Calculated properties

NiSn4 (#70); r2SCAN; interband ε2 (0.5 eV): 77; interband ε2 (0.75 eV): 54; interband ε2 (1 eV): 42; interband ε2 (1.25 eV): 39; interband ε2 (1.5 eV): 43; interband ε2 (2 eV): 34
La2MgRh4Bi3 (P-4m2); r2SCAN; interband ε2 (3 eV): 11; interband ε2 (5 eV): 7.6
TiV5Sn2 (#115); r2SCAN; interband ε2 (0.5 eV): 47; interband ε2 (0.75 eV): 47; interband ε2 (1 eV): 37; interband ε2 (1.25 eV): 31; interband ε2 (1.5 eV): 28; interband ε2 (2 eV): 25
AgSn3Se4 (#65); r2SCAN+rVV10; interband ε2 (3 eV): 18; interband ε2 (5 eV): 5.7
Y2VNi9 (#123); r2SCAN; interband ε2 (3 eV): 21; interband ε2 (5 eV): 6.7
β-gold monoselenide; r2SCAN+rVV10; interband ε2 (0.5 eV): 0.00; interband ε2 (0.75 eV): 0.03; interband ε2 (1 eV): 3.0; interband ε2 (1.25 eV): 7.5; interband ε2 (1.5 eV): 18; interband ε2 (2 eV): 20
ordered Ba0.5Ca0.5PdP (#164); r2SCAN; interband ε2 (3 eV): 4.8; interband ε2 (5 eV): 6.9
La3Rh4Sn4 (#71); r2SCAN; interband ε2 (0.5 eV): 47; interband ε2 (0.75 eV): 28; interband ε2 (1 eV): 26; interband ε2 (1.25 eV): 26; interband ε2 (1.5 eV): 28; interband ε2 (2 eV): 18
AcPdSb (#194); r2SCAN+rVV10; interband ε2 (0.5 eV): 1.4; interband ε2 (0.75 eV): 1.3; interband ε2 (1 eV): 1.4; interband ε2 (1.25 eV): 6.6; interband ε2 (1.5 eV): 29; interband ε2 (2 eV): 19
NaLuPd6O8 (#200); r2SCAN; interband ε2 (3 eV): 9.6; interband ε2 (5 eV): 3.6
Y2TaB6 (#191); r2SCAN; interband ε2 (0.5 eV): 5.3; interband ε2 (0.75 eV): 6.5; interband ε2 (1 eV): 10; interband ε2 (1.25 eV): 12; interband ε2 (1.5 eV): 16; interband ε2 (2 eV): 18
Pt3Cu2Au (#164); r2SCAN; interband ε2 (0.5 eV): 58; interband ε2 (0.75 eV): 49; interband ε2 (1 eV): 36; interband ε2 (1.25 eV): 26; interband ε2 (1.5 eV): 22; interband ε2 (2 eV): 17
NiBi3 (#11); r2SCAN+rVV10; interband ε2 (3 eV): 18; interband ε2 (5 eV): 6.1
ruthenium monosilicide (#71); r2SCAN; interband ε2 (0.5 eV): 14; interband ε2 (0.75 eV): 14; interband ε2 (1 eV): 11; interband ε2 (1.25 eV): 13; interband ε2 (1.5 eV): 9.7; interband ε2 (2 eV): 12
La2MgAl2 (#127); r2SCAN; interband ε2 (3 eV): 8.5; interband ε2 (5 eV): 7.6
Ru2GaSn (#123); r2SCAN; interband ε2 (0.5 eV): 19; interband ε2 (0.75 eV): 6.5; interband ε2 (1 eV): 3.5; interband ε2 (1.25 eV): 3.3; interband ε2 (1.5 eV): 4.7; interband ε2 (2 eV): 13